Task: estimate the r2SCAN+rVV10 result for orthorhombic CoK2Se2 in No. 72.
Answer: average Bader charge of K 0.80 e, average Bader charge of Co 0.71 e and average Bader charge of Se -1.15 e

Task: estimate the r2SCAN with HSE06 band edges result for Cl on O's site in BaTiO3 in Amm2 (site 4e at 0.5 0.24 0.27) (remark: further charges may be stable; By its imaginary polar vibration the perfect crystal would distort at 0 K, and these numbers are for the undistorted form).
Answer: (+/0) charge transition level above the VBM 3.44 eV